First-principles data

* Rh2LaB2N (space group I4/mmm, no. 139): r2SCAN modulus of elasticity in shear 86.7 GPa, Young's modulus 228 GPa, transverse contraction ratio 0.32, D_calc 8.36 g/cm³, bulk modulus 210 GPa, universal anisotropy factor A_U 0.36
* BaNaBO3 (space group C2/m, no. 12), n-type conduction: HSE06+SOC peak τ-scaled power factor σS²/τ at 300 K 3.4 ×10¹⁰ W/(m K² s), peak τ-scaled power factor σS²/τ at 600 K 9.2 ×10¹⁰ W/(m K² s), peak τ-scaled power factor σS²/τ at 900 K 16 ×10¹⁰ W/(m K² s)
* Pd3NiZrHf2As4 (space group Pm, no. 6), n-type conduction: r2SCAN+SOC (remark: The undoped crystal's own electrons and holes change the coefficient by 10 μV/K or more up to 10²⁰ per cm³ at 300 K, up to 10²¹ at 600 K and up to 10²¹ at 900 K, and the second set's often at heavier doping and lower temperature too. Those values, of which some even have their sign reversed, hang on the overlap, and on giving electrons and holes the same relaxation time. r2SCAN can close a real gap. HSE06 gives these bands no gap) thermopower at 300 K for a doping level of 1e+18 cm⁻³ -5 uV/K, thermopower at 300 K for a doping level of 1e+19 cm⁻³ -5 uV/K, thermopower at 300 K for a doping level of 1e+20 cm⁻³ -10 uV/K, thermopower at 300 K for a doping level of 1e+21 cm⁻³ -25 uV/K
* Ni16Mo6Si7 (space group Fm-3m, no. 225): r2SCAN modulus of elasticity in shear 104 GPa, Young's modulus 273 GPa